| Crystal | Theory | Remark | Result |
|---|---|---|---|
| CuAl with 4 of 10 Cu atoms replaced by Pt | r2SCAN meta-GGA | - | volume change on formation from the elements 0.0400 %; formation energy (E_form) -0.617 eV/atom; energy above the convex hull of competing phases 0.050 eV/atom |
| Au2Al with 8/16 substitution of Au atoms by Pt and 4/8 substitution of Al atoms by Sn | r2SCAN meta-GGA | it fails the test of stability | volume change on formation from the elements -5.86 %; formation energy (E_form) -0.3861 eV/atom; energy above the convex hull of competing phases 0.2072 eV/atom |
| Ni3Al | r2SCAN meta-GGA | - | volume change on formation from the elements -7.63 %; formation energy (E_form) -163.6 kJ/mol; energy above the convex hull of competing phases -20.0 kJ/mol; tensile modulus 261 GPa; bulk modulus (K) 202 GPa; modulus of elasticity in shear 102 GPa |
| AuPb2 with 2/8 substitution of Au atoms by Zn and 2/16 substitution of Pb atoms by Al | r2SCAN meta-GGA | it fails the test of stability | volume change on formation from the elements 1.86 %; formation energy (E_form) -0.0534 eV/atom; energy above the convex hull of competing phases 0.0752 eV/atom |
| Au4Al with 6/16 substitution of Au atoms by Pt and 2/4 substitution of Al atoms by Pb | r2SCAN meta-GGA | it fails the test of stability | volume change on formation from the elements 0.69 %; formation energy (E_form) -0.1712 eV/atom; energy above the convex hull of competing phases 0.1616 eV/atom |
| Ag3Sn with 4/18 substitution of Ag atoms by Cu and 2/6 substitution of Sn atoms by Bi | r2SCAN meta-GGA | it fails the test of stability | volume change on formation from the elements -5.97 %; formation energy (E_form) 0.0600 eV/atom; energy above the convex hull of competing phases 0.078 eV/atom |
| AuAl with 1 of 12 Al atoms replaced by In | r2SCAN meta-GGA | - | volume change on formation from the elements 1.89 %; formation energy (E_form) -0.3854 eV/atom; energy above the convex hull of competing phases 0.0081 eV/atom |
| AgAl with 2/10 substitution of Ag atoms by Au and 2/10 substitution of Al atoms by Ga | r2SCAN meta-GGA | it fails the test of stability | volume change on formation from the elements -1.92 %; formation energy (E_form) -0.0569 eV/atom; energy above the convex hull of competing phases 0.101 eV/atom |